NiSbO2 (C222_1); HSE06; largest sphere-integrated Ni moment magnitude 1.04 μB
barium hexafluorostannate (R-3), hydrogen interstitial defect; HSE06; transition level ε(−1/+1) measured from the VBM 6.21 eV; transition level ε(−1/+1) measured down from the CBM 1.64 eV
Mn2Nb3VO12 (Pc); HSE06; largest sphere-integrated Mn moment magnitude 4.19 μB; largest sphere-integrated V moment magnitude 0.15 μB
AlAsP (P content 12.5%)/InAlP (In content 43.75%) heterojunction (substrate: GaAs(001)); HSE06 with spin–orbit coupling; valence band offset (AlAs0.875P0.125 relative to In0.4375Al0.5625P) 0.200 eV; calculated Eg(AlAs0.875P0.125) 1.974 eV; calculated Eg(In0.4375Al0.5625P) 2.177 eV
NaLiGd2F8 (Cmcm); r2SCAN; average volume per atom 13.2 A^3/atom
DyMoO4Cl (C2/m), F on O's site, site 8j at 0.2 0.31 0.15, in the growth that favours it most; r2SCAN with HSE06 band edges; formation energy (charge +1, Fermi level at VBM) -1.10 eV; formation energy (charge 0, Fermi level at VBM) 1.58 eV
CsK2MnCl8 (P2/m); r2SCAN+U+rVV10; mean Bader basin volume V_Bader of Cs 37.1 Å^3; mean Bader basin volume V_Bader of K 19.5 Å^3; mean Bader basin volume V_Bader of Mn 8.3 Å^3; mean Bader basin volume V_Bader of Cl 29.2 Å^3
Au3SnP7 (P2_1/m), at 300 K; r2SCAN; phonon frequency below which 50% of the heat is carried 32 cm^-1; phonon frequency below which 90% of the heat is carried 186 cm^-1
CeInOSe2 (P4/nmm); HSE06; largest sphere-integrated Ce moment magnitude 0.88 μB
wurtzite beryllium oxide, ruthenium diffusing interstitially, q = +2; HSE06; three-dimensional migration energy 3.26 eV
α′-gallium(III) sulfide (Cc), at 600 K; r2SCAN; κL ∥ a (within one 100 nm grain) 2.8 W/mK; lattice thermal conductivity along the b axis within a single 100 nm grain 2.2 W/mK; phonon thermal conductivity in the c direction inside one 100 nm grain 3.0 W/mK
CsBa2PuO5 (Immm); r2SCAN+U; mean Bader basin volume V_Bader of Cs 34.5 Å^3; mean Bader basin volume V_Bader of Ba 25.3 Å^3; mean Bader basin volume V_Bader of Pu 14.6 Å^3; mean Bader basin volume V_Bader of O 16.1 Å^3
Ca4Cu3Mn2O4S4 (Ibam), (012) surface; r2SCAN; surface formation energy 0.86 J/m^2
Ca3Au2Si3 (Cmcm); r2SCAN; calculated Eg (with SOC) 0.00 eV
uklonskovite (NaMg(SO4)F·2H2O); r2SCAN; mean Bader basin volume V_Bader of Na 8.7 Å^3; mean Bader basin volume V_Bader of Mg 4.5 Å^3; mean Bader basin volume V_Bader of H 1.7 Å^3; mean Bader basin volume V_Bader of S 3.5 Å^3; mean Bader basin volume V_Bader of O 16.0 Å^3; mean Bader basin volume V_Bader of F 15.3 Å^3
Li2AgNpCl8 (P-1); r2SCAN+U; magnetic moment per atom 0.17 Bohr magnetons per atom
Zr8Cu (I4/mmm), (001) surface, 6.3 Å film; HSE06 (remark: doubtful: it includes the strain energy of another functional's geometry); surface formation energy 1.50 J/m^2
AgGe2Te3 (Immm); r2SCAN+rVV10; elastic modulus c11 95.5 GPa; elastic modulus c12 27.0 GPa; elastic modulus c13 56.4 GPa; elastic modulus c22 137 GPa; elastic modulus c23 28.4 GPa; elastic modulus c33 90.7 GPa
Ba16Nb5N19 (P-1); r2SCAN; bulk modulus 60.7 GPa
MoNiCu (P-6m2); r2SCAN; shear modulus 104 GPa; Young's modulus (Y) 272 GPa; Poisson's ratio σ 0.31; mass density 9.82 g/cc; bulk modulus 236 GPa; universal elastic anisotropy index 0.63
YZnPO (R-3m), Al on Zn's site; r2SCAN with HSE06 band edges; N_unpaired (q = +1) 0.00; N_unpaired (q = 0) 1; N_unpaired (q = -1) 0.00
Ba3In4 (Immm); r2SCAN; Ba 5d contribution to N(EF) in states per eV per Ba atom 0.13; In 5s contribution to N(EF) in states per eV per In atom 0.012; In 5p contribution to N(EF) in states per eV per In atom 0.10
ordered Mg0.5Zn0.5Te (Cm), at 300 K; r2SCAN+rVV10; cubic anharmonicity of the forces at classical thermal amplitudes as a percentage of the harmonic term 22; % of heat-carrying phonon scattering from 4ph processes 19; coherences' conductivity κC as a percentage of total lattice thermal conductivity 1
Mg2Zn3Al2, film, in (010) orientation,, about 10 Å thick (on the ordered crystal's own axes); BEEF-vdW; vacuum work function 4.32 eV